Simulation summary

rhombohedral Ga3In4P5As2 [#160] / GFN1-xTB (tight binding) / cell volume V (hexagonal axes): 1032 Å³ / number of formula units Z: 3
monoclinic GeSSe [#9] / PET-MAD-S 1.6 (machine-learned potential) / cell volume: 314.7 Å³ / number of atoms in the cell: 12 / volume per atom: 26.23 Å³
cubic ordered CdTe0.75S0.25 [#221] / optB88-vdW / unit-cell volume (8 atoms): 219.0 Å³
orthorhombic C6H3I3 [#19] / r²SCAN+rVV10 / volume of the unit cell (Z = 4): 878.4 Å³
CdIn4P4Se [R3m] / r²SCAN+D3(BJ) / volume of the conventional unit cell (hexagonal axes): 778.8 Å³ / number of formula units Z: 3
cubic Ga4ZnMgO8 [#216] / DFT-PBEsol / unit cell volume: 584.0 Å³ / number of formula units Z: 4
SnSi8C [R3m] / PET-OMat-S (machine-learned potential) / cell volume (hexagonal axes, Z = 3): 588.4 Å³
tetragonal CuFe2Ge [#123] / DFT-r2SCAN / cell volume: 197.0 Å³ / number of formula units Z: 4
monoclinic InS (indium monosulfide) [#12] / PBE+D3(BJ) / unit-cell volume (8 atoms): 182.9 Å³
monoclinic Cs2CN2 [#12] / DFT-PBEsol / cell volume V: 233.3 Å³ / number of formula units Z: 2 / volume per atom: 23.33 Å³
monoclinic Ta9Na8N18 [#12] / DFT-r2SCAN / volume of the unit cell (Z = 2): 862.4 Å³
tetragonal ThLa4Se4S4 [#82] / r²SCAN+rVV10 / unit cell volume (Z = 2): 687.4 Å³ / volume per atom: 26.44 Å³
trigonal Zn6RhCa2 [#164] / DFT-r2SCAN / conventional cell volume (Z = 1): 160.7 Å³ / volume per atom: 17.85 Å³
LaPdHg2 [Cmcm] / DFT-PBE / cell volume V: 380.3 Å³ / number of formula units Z: 4
orthorhombic palladium monogermanide / DFT-PBEsol / conventional cell volume (8 atoms): 126.6 Å³
rhombohedral GaN (gallium nitride) [#166] / DFT-PBEsol / conventional cell volume (hexagonal axes, Z = 6): 142.4 Å³
cubic Mn3Si (trimanganese silicide) [#225] / DFT-r2SCAN / volume of the unit cell: 179.8 Å³ / number of atoms in the cell: 16
trigonal CoSrSeO6 [#149] / DFT-r2SCAN / unit cell volume: 110.7 Å³ / number of atoms in the cell: 9
rhombohedral Pt2Te3 [#166] / r²SCAN+rVV10 / conventional cell volume (hexagonal axes, Z = 6): 720.0 Å³
Fe4CoNi3 [Fmm2] / SevenNet-l3i5 (machine-learned potential) (remark: not the ground state) / unit cell volume: 347.7 Å³ / number of formula units Z: 4
cubic PdSe (palladium(II) selenide) [#225] / WC / cell volume: 142.1 Å³ / number of atoms in the cell: 8 / volume per atom: 17.76 Å³
rhombohedral PbNi3GeS2 [#166] / DFT-r2SCAN / unit-cell volume (hexagonal axes, Z = 3): 346.7 Å³ / volume per atom: 16.51 Å³
Hg4S3Te [P-4m2] / PBEsol+D3 / conventional cell volume: 214.7 Å³ / number of formula units Z: 1
orthorhombic CuMoZr6 [#47] / MACE-MPA-0 (machine-learned potential) / unit cell volume (Z = 1): 165.4 Å³
hexagonal VTa2N3 [#174] / DFT (LDA) / volume of the unit cell: 61.71 Å³ / number of atoms in the cell: 6
cubic Zr2GeN4 [#227] / DFT-r2SCAN / unit-cell volume (Z = 8): 697.2 Å³ / volume per atom: 12.45 Å³
hexagonal WVTiN3 [#174] / DFT-PBEsol / cell volume V: 55.45 Å³ / number of formula units Z: 1
tetragonal Sn3AuBa [#107] / HISS / conventional cell volume (Z = 2): 282.0 Å³
zinc-blende InSb [F-43m] / DFT-PBEsol / unit cell volume (8 atoms): 276.2 Å³
orthorhombic Ca2OSe [#59] / DFT-HSE06 / cell volume: 164.2 Å³ / number of atoms in the cell: 8
monoclinic Al2Se5 [#9] / PET-MAD-S 1.6+D3(BJ) (machine-learned potential) / cell volume V (28 atoms): 704.1 Å³
cubic SnBa2SbO6 [#225] / DFT-r2SCAN / unit cell volume (Z = 4): 588.2 Å³